We ran r2SCAN meta-GGA on Hf3MnCo8 (R3m) and found that its average partial charge on hafnium by Bader partitioning is 1.47 e, its average partial charge on manganese by Bader partitioning is 0.41 e and its average partial charge on cobalt by Bader partitioning is -0.60 e. When Zn3AuRh2 (Cmmm) is calculated with r2SCAN meta-GGA, the elastic modulus c11 is 283 GPa, the elastic modulus c12 is 109 GPa, the elastic modulus c13 is 148 GPa, the elastic modulus c22 is 272 GPa, the elastic modulus c23 is 147 GPa and the elastic modulus c33 is 221 GPa. When NaN3H8 (C222_1) is calculated with HSE06 hybrid DFT, the calculated VBM–CBM gap is 4.05 eV. We ran r2SCAN+rVV10 with HSE06 band edges on a vacancy on the Te sublattice (V_Te) in AlMg2AgTe4 (I-42m) (under the most favorable growth conditions for the defect) and found that its defect formation energy with EF halfway between the VBM and CBM is 2.65 eV. We ran r2SCAN meta-GGA on the (100) surface of Sr3Au4Sn4 (Immm) (ending in Sr3Au4Sn4 over Sr3Au4Sn4) and found that its surface energy is 0.70 J/m². We ran r2SCAN shifted to the HSE06 gap on K2ZrO3 (Pnma) and found that its direct absorption edge (α = 1 μm⁻¹) is 5.74 eV, its calculated absorption onset relative to the band gap is 0.46 eV, its direct absorption edge (α = 10 μm⁻¹) is 6.17 eV, its α at 589 nm (direct transitions only) is 0.00 per μm and its η_max of an ideal 0.5 μm thick solar cell (direct transitions only) is 0.0 %. We ran GGA-PBEsol on Al2ZnSe4 (I-42m) (+2% (110) biaxial strain) and found that its E_strain is 5.782 meV per atom and its average in-plane stress (tensile positive) is 1.913 GPa. When WTaCSe2 (P3m1) is calculated with rVV10, the lowest zone-centre optic mode frequency (negative when imaginary) is 100.2 cm^-1. We ran PET-MAD-S 1.6 (machine-learned potential) on Nb4CN2 (I-4m2) and found that its lowest zone-centre optic mode frequency (negative when imaginary) is 98.13 cm^-1. When Pt(001) on Sc2O3(110) (bixbyite structure) is calculated with r2SCAN+rVV10 (remark: this method failed a lab check: a work of adhesion's change between two substrates), the work of separation is 1.50 J/m², the W_adh (upper limit 2 × metal surface energy) is 1.50 J/m² and the Young–Dupré contact angle is 113 deg. When PtNi3Co (P2_1/m) is calculated with r2SCAN meta-GGA, the elastic modulus c46 is 15.6 GPa. When AgTeO3 (P2_1/c) is calculated with r2SCAN meta-GGA, the average partial charge on silver by Bader partitioning is 0.71 e, the average partial charge on tellurium by Bader partitioning is 2.88 e and the average partial charge on oxygen by Bader partitioning is -1.20 e.